With r2SCAN+rVV10, we obtain for P4/mmm TiAl(110) on a P-3m1 CaZn2As2(10-11) substrate a minimum interfacial distance of 2.41 Å and an interfacial dipole of 0.82 eV.
With r2SCAN+rVV10, we obtain for Pm-3n Mo3Ga(100) on a P63mc AlN(10-10) substrate a minimum interfacial distance of 2.12 Å and an interfacial dipole of 0.85 eV.
With r2SCAN+rVV10, we obtain for I-42d CdSnAs2(100) on a F-43m InP(100) substrate, fit 2 a minimum distance across the interface of 2.51 Å.
Calculations on Fm-3m LaMg3(100) on a P-4m2 AlInP2(100) [zincblende (110)] substrate with r2SCAN+rVV10 yield a minimum interfacial distance of 2.68 Å and an interfacial dipole of -1.40 eV.
With r2SCAN+rVV10, we obtain for P6/mmm BaAg5(10-10) on a P21/c ZrO2(110) substrate a minimum interfacial distance of 2.58 Å and an interfacial dipole of -0.06 eV.
With r2SCAN+rVV10, we obtain for R3m GeTe(11-20) on Cm B4C(010) a minimum interfacial distance of 2.02 Å.
With r2SCAN+rVV10, we obtain for I4/mmm Pt2Si(101) on a Cmcm Ta3N5(023) substrate a minimum interfacial distance of 1.80 Å and an interfacial dipole of 0.44 eV.
With r2SCAN+rVV10, we obtain for Pm-3m RuAl(111) on a R-3 NiTiO3(0001) substrate a minimum interfacial distance of 2.03 Å and an interfacial dipole of 0.57 eV.